Crystal	Symmetry	Theory	Remark	Result
fluorite cadmium(II) fluoride	-	r²SCAN+rVV10	-	unit cell volume (Z = 4) 154.8 Å³
NaPb$_{31}$Se$_{32}$	Pm$\bar{3}$m, No. 221	r²SCAN+rVV10	-	unit cell volume (Z = 1) 1838 Å³
In$_2$GaAl$_3$Sb$_6$	C222, No. 21	PBEsol	-	unit cell volume (Z = 2) 737.8 Å³; volume per atom 30.74 Å³
La2Lu3ZrGa4	C222	HSE06	-	unit cell volume (20 atoms) 518.5 Å³; volume per atom 25.92 Å³
MnRu2Sn	R-3m	CHGNet 0.3.0 (machine-learned potential)	-	unit cell volume (hexagonal axes, Z = 3) 182.1 Å³
Y$_4$Co$_4$InGa	P4/m, No. 83	HISS	doubtful: it relaxed to a cell whose proportions differ from the given one's by over 8%	unit cell volume 211.3 Å³; number of formula units Z 1; volume per atom 21.13 Å³
Sb$_2$Te$_3$Se$_2$	Cm, No. 8	rev-vdW-DF2	doubtful	unit cell volume 460.8 Å³; number of formula units Z 2
SrPt$_3$Al$_2$	P6/mmm, No. 191	rev-vdW-DF2	-	unit cell volume 110.8 Å³; number of atoms in the cell 6; volume per atom 18.46 Å³
V$_2$NbB$_3$	P$\bar{3}$m1, No. 164	PBE	-	unit cell volume 63.96 Å³; number of atoms in the cell 6
SrPb2Bi	P4/mmm	PBEsol	-	unit cell volume (4 atoms) 122.3 Å³; volume per atom 30.57 Å³
Sr3CuAg2As3	R32	PBEsol	-	unit cell volume (hexagonal axes, Z = 3) 637.5 Å³
Na$_2$BrI	R$\bar{3}$m, No. 166	HSE06	-	unit cell volume (hexagonal axes) 364.3 Å³; number of atoms in the cell 12; volume per atom 30.36 Å³
beryllium selenide	P$\bar{3}$m1, No. 164	LDA	-	unit cell volume (4 atoms) 69.89 Å³; volume per atom 17.47 Å³
KZrF$_5$	Immm, No. 71	r²SCAN+D3(BJ)-ATM	-	unit cell volume 279.8 Å³; number of atoms in the cell 14; volume per atom 19.99 Å³
Ag2ZnSnS2Se2	Fmm2	HSE12	-	unit cell volume 792.8 Å³; number of formula units Z 4; volume per atom 24.78 Å³
spinel CoCr2O4	Fd-3m	r²SCAN+U	-	unit cell volume (56 atoms) 582.4 Å³
PtNiSi$_2$	Pm, No. 6	PBEsol	-	unit cell volume 214.3 Å³; number of atoms in the cell 16; volume per atom 13.40 Å³
Sn$_2$BiSbTe$_5$	Cm, No. 8	PBEsol	-	unit cell volume (Z = 2) 594.0 Å³
In3Ga3PSb5	Pm	PET-MAD-S 1.6 (machine-learned potential)	-	unit cell volume 363.4 Å³; number of atoms in the cell 12; volume per atom 30.29 Å³
SmV$_4$Cu$_3$O$_{12}$	C2/m, No. 12	PBE+U	-	unit cell volume 412.8 Å³; number of formula units Z 2
TiGe	F$\bar{4}$3m, No. 216	PBE	-	unit cell volume (Z = 4) 201.5 Å³
MnFe$_2$	P$\bar{3}$m1, No. 164	PET-OMat-S (machine-learned potential)	-	unit cell volume 32.95 Å³; number of formula units Z 1
In2ZrTe3	C2/m	r2SCAN	-	unit cell volume (24 atoms) 765.8 Å³
Ni$_{11}$Sb	P$\bar{3}$m1, No. 164	r2SCAN	-	unit cell volume 135.0 Å³; number of atoms in the cell 12; volume per atom 11.25 Å³